Formula; Symmetry; Theory; Result
B2 AlNi; -; DFT (LDA); unit-cell volume (Z = 1) 22.84 Å³
Cs5P5Se12; P-4; vdW-DF-cx; "unit-cell volume 1423 Å³; number of formula units Z 2"
AgLaO8W2; I-4; PET-OMat-S (machine-learned potential); "unit-cell volume 351.1 Å³; number of atoms in the cell 24; volume per atom 14.63 Å³"
Zr2Ag; I4/mmm; DFT-r2SCAN; unit-cell volume (Z = 2) 127.8 Å³
rock-salt SrO; Fm-3m; DFT-PBEsol; unit-cell volume (8 atoms) 134.5 Å³
HfS5SeZr; Pm; optPBE-vdW; "unit-cell volume 176.9 Å³; number of formula units Z 1"
Au2Zn3; Fdd2; MACE-MPA-0 (machine-learned potential); "unit-cell volume (40 atoms) 635.6 Å³; volume per atom 15.89 Å³"
Ag2CuHf8Ni; I4/mmm; DFT-PBEsol; "unit-cell volume (24 atoms) 451.1 Å³; volume per atom 18.80 Å³"
Ag2Ba2Cd2S5; C2/m; r2SCAN+D4; "unit-cell volume 533.3 Å³; number of atoms in the cell 22"
SeTe3W2; P3m1; PBE+D3(BJ)-ATM; "unit-cell volume (6 atoms) 140.2 Å³; volume per atom 23.37 Å³"
K2Mo2O7; C2/c; DFT-HSE06; "unit-cell volume 829.0 Å³; number of atoms in the cell 44"
AuLi8; I4/mmm; DFT-PBEsol; unit-cell volume (Z = 2) 320.0 Å³
Ag2Cd2GaIn; Pm; r2SCAN+D3(BJ)-ATM; unit-cell volume (6 atoms) 117.7 Å³
La16CoTe15; Im-3m; r2SCAN+rVV10; "unit-cell volume 2144 Å³; number of formula units Z 2; volume per atom 33.50 Å³"
C2Ca-I; -; DFT-PBE; "unit-cell volume (6 atoms) 96.46 Å³; volume per atom 16.08 Å³"
LiS3SiV; P-31m; r2SCAN+rVV10; unit-cell volume (12 atoms) 206.9 Å³